Calculated properties

* Sc6CrIr5 in Immm, under an applied pressure of 6 GPa: PBEsol+DMFT max. long-lived d moment (PM state) 3.620 μB, maximum equal-time d-shell moment 3.814 μB